Simulation summary

[optB88-vdW] (110)-oriented monoclinic TlAuI6 surface (space group C2/m, #12), 12.9 Å thick film: E_vac − E_CBM = 5.2 eV
[r²SCAN] (110)-oriented orthorhombic SrSi2O5 surface (space group Cmce, #64), outermost layer half a plane of Si2O4, subsurface SrSiO3, SrSiO3 and Si2O4, from the bulk band edges: E_vac − E_CBM = 1.7 eV
[r²SCAN+rVV10] ZnMoTeO6 (space group P21212), (013) surface, ending in half a plane of O over half a plane of Te, O (out of ZnO2), half a plane of O, Mo, O, O, half a plane of O, ZnO (out of ZnO2), half a plane of Te, ZnO2, half a plane of O and Mo, from the bulk band edges: E_vac − E_CBM = 3.8 eV
[r²SCAN] Ba3B2N4 (space group P212121), (011) surface, ending in Ba over N, from the bulk band edges: E_vac − E_CBM = -0.5 eV
[HSE] (100)-oriented tetragonal Ba3GeO5 surface (space group P4/ncc, #130), outermost layer Ba, subsurface O, from the bulk band edges: E_vac − E_CBM = -1.9 eV
[r²SCAN] (100)-oriented tetragonal Pb4CdS3Se2 surface (space group I4mm, #107), 4.2 Å thick film: E_vac − E_CBM = 3.2 eV
[TASK] (110)-oriented cubic NaCaP surface (space group F-43m, #216), 4.7 Å thick film: E_vac − E_CBM = 0.7 eV
[HSE] (011)-oriented orthorhombic Y2W3O12 surface, outermost layer 2 O (out of 3 O), subsurface W (out of WO), O (out of WO), O, O, O, O, O (out of 3 O), O, Y2W2, 6 O, Y2W2, O, 3 O, O, O, O, O, WO, WO, O, O, O, O, 3 O and O, from the bulk band edges: E_vac − E_CBM = 3.2 eV
[r²SCAN+U] (110)-oriented tetragonal CaNiCoF6 surface (space group P42nm, #102), outermost layer 2 F, subsurface F, from the bulk band edges: E_vac − E_CBM = 3.3 eV
[HSE] (001)-oriented monoclinic Cu2Ga2TeS3 surface (space group C2, #5), outermost layer Cu, subsurface Te, from the bulk band edges: E_vac − E_CBM = 3.7 eV
[r²SCAN] RbEr2Cu3S5 (space group Cmcm), (001) surface, ending in RbCuS over S, from the bulk band edges (remark: 4f levels left out): E_vac − E_CBM = 2.1 eV
[HSE] (001)-oriented tetragonal ErZnAsO surface (space group P4/nmm, #129), outermost layer half a plane of Zn, subsurface As, from the bulk band edges (remark: 4f levels left out): E_vac − E_CBM = 3.1 eV
[HSE06+D3] rhombohedral Li2TeI6 (space group R-3, #148), nanosheet, 1L: E_vac − E_CBM = 4.0 eV
[r²SCAN] (010)-oriented monoclinic In3GaN2As2 surface (space group Cm, #8), 9.6 Å thick film: E_vac − E_CBM = 4.5 eV
[r²SCAN] (112)-oriented tetragonal NaS2 surface (space group I-42d, #122), outermost layer half a plane of Na, subsurface Na and S, from the bulk band edges: E_vac − E_CBM = 2.3 eV
[HSE] MgSe (space group R3m), (01-12) surface, ending in half a plane of Mg over Se, from the bulk band edges: E_vac − E_CBM = 4.0 eV